DFT results

Calculations on HgTe₄ (No. 152) (carriers: holes, per-atom: 0.1) with r2SCAN yield a superconducting temperature with 0.1 holes per atom in r2SCAN of 4.3 K, a superconducting temperature by anisotropic theory with 0.1 holes per atom in r2SCAN of 4.3 K, an electron-phonon coupling λ with 0.1 holes per atom in r2SCAN of 0.91 and a logarithmic mean energy of the phonons that couple with 0.1 holes per atom in r2SCAN of 6.2 meV.